DFT results

In₂AlNP₂ [P3m1, trigonal]
functional: HSE06
unit cell volume: 120.9 Å³
number of formula units Z: 1

BiNbSe₄ [P6̄m2, hexagonal]
functional: PBE+D3(BJ)
cell volume: 144.1 Å³
number of formula units Z: 1

ScIr2Hf [Fm-3m]
functional: LDA
unit cell volume (16 atoms): 260.7 Å³

CsRb₃Au₆S₅ [P31m, trigonal]
functional: r2SCAN+rVV10
unit-cell volume (15 atoms): 437.7 Å³

TaZrCrRu [P4mm]
functional: r2SCAN
cell volume (4 atoms): 64.68 Å³

SnGe [P63mc]
functional: BLYP
unit cell volume: 129.1 Å³
number of formula units Z: 2

NaGdTaNbO7 [Imma]
functional: r2SCAN
cell volume (44 atoms): 568.5 Å³

Ni₃Zn₂P [R3̄m, rhombohedral]
functional: r2SCAN
conventional cell volume (hexagonal axes, Z = 3): 212.4 Å³
volume per atom: 11.80 Å³

NbMoCo₂ [Cmmm, orthorhombic]
functional: AM05
unit cell volume (Z = 2): 103.5 Å³

Sn₃Ta₃C₄Ge₂ [P3m1, trigonal]
functional: rev-vdW-DF2
unit-cell volume: 218.3 Å³
number of formula units Z: 1

RuNi₂Si₆ [Immm, orthorhombic]
functional: optB86b-vdW
volume of the conventional unit cell (18 atoms): 249.2 Å³

WGe₂ [I4/mmm, tetragonal]
functional: LDA
unit-cell volume (Z = 2): 88.66 Å³

Fe₂GeSi [P2₁, monoclinic]
functional: PBEsol
unit cell volume: 92.72 Å³
number of atoms in the cell: 8

Ga₄N₃As [Pmm2, orthorhombic]
functional: GFN1-xTB (tight binding)
conventional cell volume (Z = 1): 121.7 Å³

wurtzite ZnTe [P6₃mc, hexagonal]
functional: PET-OMat-S+D3(BJ) (machine-learned potential)
unit cell volume: 112.9 Å³
number of formula units Z: 2
volume per atom: 28.22 Å³

Ru₂Co [P3̄m1, trigonal]
functional: PBEsol
unit cell volume (3 atoms): 37.30 Å³
volume per atom: 12.43 Å³